Simulation summary

Crystal  Symmetry  Theory  Result  expt.
NaCa2Fe2O5  C2  r2SCAN+U  density 4.18 g/cm³  -
Rb2NaTaS4  C2  r2SCAN+rVV10  density 3.36 g/cm³; energy above competing phases 72 meV/atom; cohesive energy 4.31 eV/atom  -
CdI  C2/m  r2SCAN+D4  density 5.48 g/cm³  -
C3O3N3Br3  Cm  r2SCAN+D4  density 2.96 g/cm³; energy above competing phases 293 meV/atom  -
PbYCuS3  Cmcm  r2SCAN+rVV10  density 5.91 g/cm³; energy above competing phases -10 meV/atom; cohesive energy 4.79 eV/atom  PbYCuS3 (orthorhombic): density 5.818 g/cm³ (calculated from lattice parameters, X-ray diffraction)
ordered Mg0.75Hg0.25  Pm-3m  r²SCAN  density 5.47 g/cm³; cohesive energy 1.54 eV/atom; states at Fermi level 0.348 per eV per atom  -
BaMnBiSb  Imm2  r²SCAN  density 6.74 g/cm³; energy above competing phases -16 meV/atom; cohesive energy 3.31 eV/atom; states at Fermi level 0.04 per eV per atom  -
Os4Be2Si3  Cmmm  LDA  density 13.77 g/cm³; states at Fermi level 0.36 per eV per atom  -
Hf3Nb2Ir3  P6_3/mcm  r²SCAN  density 14.92 g/cm³; energy above competing phases 13 meV/atom; cohesive energy 7.46 eV/atom; states at Fermi level 0.84 per eV per atom  -
CsK2YCl6  Fm-3m  r2SCAN+rVV10  density 2.18 g/cm³; energy above competing phases 203 meV/atom; cohesive energy 3.82 eV/atom  -
Hf9Re4Cu  P63/mmc  r²SCAN  density 14.81 g/cm³; energy above competing phases -58 meV/atom; cohesive energy 6.85 eV/atom; states at Fermi level 0.62 per eV per atom  -
YCuSi  P63/mmc  r2SCAN+rVV10  density 5.42 g/cm³; energy above competing phases -76 meV/atom; cohesive energy 5.17 eV/atom; states at Fermi level 0.41 per eV per atom  -